Task: estimate the DFT-r2SCAN result for Cs4Mg3H10 in No. 64 (absolute temperature 300 K).
Answer: percentage ratio of third-order to harmonic forces under classical thermal sampling 22, percentage share of four-phonon interactions in the scattering of heat-conducting phonons 14 and off-diagonal contribution to lattice thermal conductivity in percent 10

Task: estimate the RPBE result for the (111) facet of ErPd3S4 in No. 223 (remark: perhaps lowered by a distortion).
Answer: surface energy 0.49 J m⁻²

Q: What does r2SCAN with spin–orbit coupling give for brownmillerite Sr2In2O5 in No. 46?
A: The undoped Seebeck coefficient at 900 K in the density-of-states scattering model is -749 μV K⁻¹.

Q: What does DFT-r2SCAN give for VMn2Ga5 in No. 139?
A: The ε_2 at 0.5 eV excluding the intraband (Drude) term is 36, the ε_2 at 0.75 eV excluding the intraband (Drude) term is 35, the ε_2 at 1 eV excluding the intraband (Drude) term is 37, the ε_2 at 1.25 eV excluding the intraband (Drude) term is 32, the ε_2 at 1.5 eV excluding the intraband (Drude) term is 32 and the ε_2 at 2 eV excluding the intraband (Drude) term is 30.

Q: What does DFT-r2SCAN give for Sr2Au3Sn in No. 44?
A: The average Bader volume of Sr is 20.3 Å³, the average Bader volume of Au is 31.5 Å³ and the average Bader volume of Sn is 31.6 Å³.

Task: estimate the optB88-vdW result for WPt2Cu in No. 47 (with the lattice vectors of WRh2Cu).
Answer: calculated bandgap energy 0.00 eV

Q: What does r2SCAN with spin–orbit coupling give for holes in BaY2S4 in No. 62?
A: The Seebeck coefficient at 900 K and a carrier concentration of 1e+18 cm⁻³ is 685 μV K⁻¹, the Seebeck coefficient at 900 K and a carrier concentration of 1e+19 cm⁻³ is 487 μV K⁻¹, the Seebeck coefficient at 900 K and a carrier concentration of 1e+20 cm⁻³ is 293 μV K⁻¹ and the Seebeck coefficient at 900 K and a carrier concentration of 1e+21 cm⁻³ is 130 μV K⁻¹.

Q: What does DFT-r2SCAN give for the (110) facet of Ta5W4Pt in No. 123 (film 6.9 angstroms in thickness)?
A: The surface energy is 2.93 J m⁻².

Task: estimate the r2SCAN+U result for NiMoO(PO4)2 in No. 62.
Answer: magnitude of the Mo quadrupole coupling constant 7.58 MHz and max. NQR freq. (Mo) 2.24 MHz

Q: What does DFT-r2SCAN give for Ca3Ga3N5 in No. 2?
A: The per-atom electron population of the occupied Ga(4s) states is 0.8, the centroid of the occupied Ga 4s PDOS (E_VBM = 0) is -7.73 eV, the per-atom electron population of the occupied Ga(4p) states is 1.1, the centroid of the occupied Ga 4p PDOS (E_VBM = 0) is -3.30 eV, the per-atom electron population of the occupied N(2p) states is 4.5 and the centroid of the occupied N 2p PDOS (E_VBM = 0) is -1.94 eV.

Q: What does r2SCAN with spin–orbit coupling give for holes in Dy2O2(SO4) in No. 15?
A: The Seebeck coefficient at 600 K and a carrier concentration of 1e+18 cm⁻³ is 829 μV K⁻¹, the Seebeck coefficient at 600 K and a carrier concentration of 1e+19 cm⁻³ is 631 μV K⁻¹, the Seebeck coefficient at 600 K and a carrier concentration of 1e+20 cm⁻³ is 432 μV K⁻¹ and the Seebeck coefficient at 600 K and a carrier concentration of 1e+21 cm⁻³ is 233 μV K⁻¹.

Task: estimate the r2SCAN+rVV10 shifted to the HSE06 gap result for C12H12Cl3NO2 in No. 2.
Answer: calculated absorption edge offset above E_g 0.05 eV, E_onset (direct absorption, α = 10/μm) 1.84 eV and ideal solar cell efficiency for a 0.5 μm thick absorber with direct absorption only 16.1 %

Q: What does v2-sregTM give for Lu2Mn3NiGa4 in C222 (remark: not the ground state)?
A: The electronic DOS in a window of about ±0.2 eV centered on the Fermi energy is 0.640 states/eV per atom, the spin polarization near the Fermi level is -32.67 % and the max. atomic spin moment m_s is 2.795 μ_B.

Task: estimate the DFT-r2SCAN result for HoBi2O4Cl in P4/mmm.
Answer: Ho phonon band center 128 cm⁻¹, Bi phonon band center 117 cm⁻¹, O phonon band center 401 cm⁻¹ and Cl phonon band center 118 cm⁻¹

Q: What does DFT-r2SCAN give for Ra2Ge in No. 225?
A: The magnetic moment per atom is 0.00 μ_B/atom.

Task: estimate the r2SCAN+rVV10 result for La5Ru2Te2 in No. 64.
Answer: magnetisation μ_0M 0.016 T and electron spin polarisation at ε_F 2 %

Q: What does DFT-r2SCAN give for Na2WTe4O12 in No. 15?
A: The effective mass of electrons is 3.00 m_e.

Experimentally, InSb (cubic, F-43m) has a band gap of 0.18 eV (300 K). Experimentally, InSb (sphalerite, F-43m) has a band gap of 0.17 eV (300 K, direct).
Q: What does DFT-HSE06 give for wurtzite InSb in No. 186?
A: The calculated direct band gap is 0.37 eV, the calculated E_g (with SOC) is 0.11 eV and the calculated direct gap E_g,dir with spin-orbit coupling included is 0.11 eV.

Task: estimate the HSE06 with spin–orbit coupling result for Ag2ZnSnS4 in I-42m.
Answer: intrinsic Seebeck coefficient along the a axis at 900 K -522 μV K⁻¹ and thermopower S (undoped, c direction, 900 K) -460 μV K⁻¹

Task: estimate the DFT-r2SCAN result for SrCaCu2O4 in No. 139.
Answer: K/μ 1.72, longitudinal wave speed c_L 6.57 km s⁻¹, transverse speed of sound 3.76 km s⁻¹, average speed of sound 4.18 km s⁻¹, Debye temperature T_D 537 K and minimum lattice thermal conductivity κ_min 1.5 W/(m K)

Task: estimate the DFT-PBEsol result for the (10-10) surface of Sc3MnAl3Si2 in P-62m (5.7 Å film) (remark: not the ground state).
Answer: work function 3.68 eV

Task: estimate the DFT-r2SCAN result for TiTa4Se8 in P63/mmc.
Answer: magnitude of the Ti spin magnetic moment with spin-orbit coupling 0.80 μ_B and net spin moment with SOC 0.90 μB per formula unit

Task: estimate the MACE-MPA-0 (machine-learned potential) result for FePd2Cu in P4/mmm (+0.75% uniaxial strain along [001]).
Answer: minimum optical phonon frequency ω_min at the Γ point (imaginary modes negative) 101.6 cm⁻¹

Task: estimate the DFT-HSE06 result for KFeAlF6 in No. 15.
Answer: calculated direct band gap 4.32 eV